Sn6CSi3 in R3m / GGA-PBEsol / volume of the conventional unit cell (hexagonal axes, 30 atoms) 740.0 Å³ / volume per atom 24.67 Å³
Mg4SnC2Sb in P-6m2 / DFT-LDA / cell volume V (8 atoms) 138.0 Å³
LaZn2Ge2 in P-3m1 / r²SCAN / unit cell volume 109.8 Å³ / number of atoms in the cell 5
zinc-blende AlP in F-43m / GGA-PBE / volume of the conventional unit cell (8 atoms) 166.9 Å³
ZrScN in P-6m2 / r²SCAN / unit-cell volume (Z = 2) 95.77 Å³ / volume per atom 15.96 Å³
Nb5C2N3 in P-6m2 / GGA-PBEsol / volume of the unit cell 108.9 Å³ / number of formula units Z 1 / volume per atom 10.89 Å³
LuLa3Te2SeS in Pm / r²SCAN / unit cell volume (8 atoms) 230.9 Å³ / volume per atom 28.87 Å³
In4Sn in C2/m / rev-vdW-DF2 / cell volume 269.3 Å³ / number of formula units Z 2 / volume per atom 26.93 Å³
Si5C in P3m1 / GGA-PBEsol / volume of the conventional unit cell 99.44 Å³ / number of atoms in the cell 6
LaRhSn3 in I4mm / PET-MAD-S 1.6 (machine-learned potential) / unit cell volume 249.3 Å³ / number of formula units Z 2
TiMg7Pr24 in P4/mmm / r²SCAN / unit-cell volume 1037 Å³ / number of formula units Z 1
MnV in Pm-3m / GGA-PBEsol / volume of the unit cell 22.83 Å³ / number of formula units Z 1
double perovskite ReCaBa2O6 in I4/m / SCAN+rVV10 / unit cell volume 290.9 Å³ / number of formula units Z 2
NaCs2AsBr6 in Fm-3m / HSE / volume of the unit cell 1399 Å³ / number of atoms in the cell 40
Mn4LiO8 in I4_1/a / r2SCAN+U / unit cell volume (104 atoms) 961.0 Å³
LiCuIn2F8 in C2/m / PET-MAD-S 1.6 (machine-learned potential) (remark: doubtful) / volume of the conventional unit cell (Z = 2) 309.6 Å³
Ta2PdAu3 in P4mm / r²SCAN / cell volume V (Z = 1) 101.2 Å³
LaRbO2 in R-3m / PET-OMat-S (machine-learned potential) / unit cell volume (hexagonal axes, Z = 3) 242.0 Å³
SnZn3Rh4 in I4/mmm / r2SCAN+rVV10 / volume of the conventional unit cell 222.8 Å³ / number of formula units Z 2 / volume per atom 13.93 Å³
Ba2IrZnN in P4/mmm / SevenNet-l3i5 (machine-learned potential) / unit cell volume (Z = 1) 126.4 Å³
GaSe in F-43m / r2SCAN+D3(BJ) / unit cell volume (8 atoms) 223.5 Å³
AlMgScH8 in P2 / r²SCAN / unit cell volume (11 atoms) 101.6 Å³
Ni3PtPd3Al in C2/c / EAM (force field) / cell volume 433.8 Å³ / number of atoms in the cell 32
tetragonal Na3PS4 / revPBE / unit cell volume (Z = 2) 373.6 Å³
RhSr3O5 in C2/c / r²SCAN / unit cell volume (Z = 12) 1561 Å³
TiTaGe in Pmmn / GGA-PBEsol / unit cell volume 99.87 Å³ / number of formula units Z 2
Cs2LiAlI6 in P4/mmm / MACE-MPA-0 (machine-learned potential) / volume of the unit cell (10 atoms) 419.3 Å³
GaZr3 in Pm-3n / r²SCAN / unit cell volume (Z = 2) 166.4 Å³
Sn2V3Nb3 in Pmm2 / r²SCAN / unit cell volume (8 atoms) 137.1 Å³
Mn2CuO5 in P-1 / r2SCAN+U / unit cell volume 160.8 Å³ / number of atoms in the cell 16
LaSbTe in P4/nmm / GGA-PBEsol / unit cell volume (Z = 2) 179.9 Å³
MnTiSc3P5 in P4/nmm / r2SCAN+rVV10 / cell volume V 384.4 Å³ / number of formula units Z 2